When wurtzite-stannite HgCu2GeS4 in No. 31 (temp. 300 K) is calculated with r2SCAN, the frequency below which phonons contribute 50% of κ_L in 100 nm grains is 33 cm^-1 and the frequency below which phonons contribute 90% of κ_L in 100 nm grains is 103 cm^-1.

When PdNa2C2 in No. 164 (temp. 300 K) is calculated with r2SCAN, the frequency below which phonons contribute 50% of κ_L in 100 nm grains is 74 cm^-1.

We ran r2SCAN on α-Mg2GeO4 (temp. 300 K) and found that its frequency below which phonons contribute 50% of κ_L in 100 nm grains is 104 cm^-1 and its frequency below which phonons contribute 90% of κ_L in 100 nm grains is 230 cm^-1.

We ran r2SCAN on RuTe2 in No. 205 (temp. 600 K) and found that its frequency below which phonons contribute 50% of κ_L in 100 nm grains is 91 cm^-1 and its frequency below which phonons contribute 90% of κ_L in 100 nm grains is 167 cm^-1.

We ran r2SCAN on Sr5O(PO4)3 in P63/m (at 300 K) and found that its frequency below which phonons contribute 50% of κ_L in 100 nm grains is 44 cm^-1 and its frequency below which phonons contribute 90% of κ_L in 100 nm grains is 191 cm^-1.

We ran r²SCAN+rVV10 on Sr6Te5Se in No. 12 (temp. 300 K) and found that its frequency below which phonons contribute 50% of κ_L in 100 nm grains is 60 cm^-1 and its frequency below which phonons contribute 90% of κ_L in 100 nm grains is 96 cm^-1.

We ran r2SCAN on MgPd2PtO6 in Cmmm (at 600 K) and found that its frequency below which phonons contribute 50% of κ_L in 100 nm grains is 102 cm^-1 and its frequency below which phonons contribute 90% of κ_L in 100 nm grains is 381 cm^-1.

We ran r2SCAN on KNa2YSi6O15 in Imma (at 600 K) and found that its frequency below which phonons contribute 50% of κ_L in 100 nm grains is 55 cm^-1.

We ran r²SCAN+rVV10 on Ba2Sr2As2O in I4/mmm (at 300 K) and found that its frequency below which phonons contribute 50% of κ_L in 100 nm grains is 53 cm^-1 and its frequency below which phonons contribute 90% of κ_L in 100 nm grains is 215 cm^-1.

We ran r2SCAN on InAuS in No. 14 (temp. 300 K) and found that its frequency below which phonons contribute 50% of κ_L in 100 nm grains is 43 cm^-1 and its frequency below which phonons contribute 90% of κ_L in 100 nm grains is 101 cm^-1.

When Pr3Si2S8I in No. 15 (temp. 300 K) is calculated with r2SCAN, the frequency below which phonons contribute 50% of κ_L in 100 nm grains is 40 cm^-1 and the frequency below which phonons contribute 90% of κ_L in 100 nm grains is 149 cm^-1.

When Ta4FeNiO12 in No. 65 (temp. 300 K) is calculated with r²SCAN+U, the frequency below which phonons contribute 50% of κ_L in 100 nm grains is 93 cm^-1 and the frequency below which phonons contribute 90% of κ_L in 100 nm grains is 288 cm^-1.